SnPbRb2Sb2 (P3m1, no. 156)
functional: r2SCAN+SOC
valence spin splitting: 170 meV
conduction spin splitting: 160 meV
conduction spin splitting coefficient α: 1.9 eV Å

Cu2HfTeSe2 (C2/m)
functional: r2SCAN+SOC
valence spin splitting: 0.00 meV
valence spin splitting coefficient α: 0.00 eV Å
conduction spin splitting: 0.00 meV
conduction spin splitting coefficient α: 0.00 eV Å

PdTl$_2$Br$_3$F (Amm2, No. 38)
functional: r2SCAN+SOC
valence spin splitting: 0.00 meV
conduction spin splitting: 0.00 meV
conduction spin splitting coefficient α: 0.05 eV Å

Lu4Zr3O12 (P-1)
functional: r2SCAN+SOC
valence spin splitting: 0.00 meV
valence spin splitting coefficient α: 0.00 eV Å
conduction spin splitting: 0.00 meV
conduction spin splitting coefficient α: 0.00 eV Å

C$_{12}$H$_{16}$N$_2$O$_{12}$ (P$\bar{1}$, No. 2)
functional: r2SCAN+SOC
valence spin splitting: 0.00 meV
valence spin splitting coefficient α: 0.00 eV Å
conduction spin splitting: 0.00 meV
conduction spin splitting coefficient α: 0.00 eV Å

ZnBaGeSe$_4$ (Ama2, No. 40)
functional: r2SCAN+SOC
valence spin splitting: 0.00 meV
conduction spin splitting: 0.00 meV

FrP$_2$IO$_8$ (C2/m, No. 12)
functional: r2SCAN+SOC
valence spin splitting: 0.00 meV
valence spin splitting coefficient α: 0.00 eV Å
conduction spin splitting: 0.00 meV
conduction spin splitting coefficient α: 0.00 eV Å

In$_2$LiCsCl$_8$ (R$\bar{3}$, No. 148)
functional: r2SCAN+SOC
valence spin splitting: 0.00 meV
valence spin splitting coefficient α: 0.00 eV Å
conduction spin splitting: 0.00 meV
conduction spin splitting coefficient α: 0.00 eV Å

Na2BSO4F3 (P-1)
functional: r2SCAN+SOC
valence spin splitting: 0.00 meV
valence spin splitting coefficient α: 0.00 eV Å
conduction spin splitting: 0.00 meV
conduction spin splitting coefficient α: 0.00 eV Å

yttrium fluoroselenide (R$\bar{3}$m, No. 166)
functional: r2SCAN+SOC
valence spin splitting: 0.00 meV
valence spin splitting coefficient α: 0.00 eV Å
conduction spin splitting: 0.00 meV
conduction spin splitting coefficient α: 0.00 eV Å

C12H30IKN6O6 (R-3)
functional: r2SCAN+SOC
valence spin splitting: 0.00 meV
valence spin splitting coefficient α: 0.00 eV Å
conduction spin splitting: 0.00 meV
conduction spin splitting coefficient α: 0.00 eV Å

C$_{12}$H$_{20}$O$_2$ (P2$_1$, No. 4)
functional: r2SCAN+SOC
valence spin splitting: 0.00 meV
conduction spin splitting: 0.00 meV